DFT results

Q: What does HSE06 with spin–orbit coupling give for electrons in HgTiO3 (R-3c)?
A: The peak τ-scaled power factor σS²/τ at 600 K under the constraint abs(S) ≥ 100 μV K⁻¹ is 7.8 ×10¹⁰ W/(m K² s).

Task: estimate the r2SCAN+rVV10 result for rhombohedral Bi3Se4 (0001) grown on hexagonal MoSe2 (0001).
Answer: shortest interatomic distance across the interface 3.54 angstrom and interface dipole barrier 0.00 eV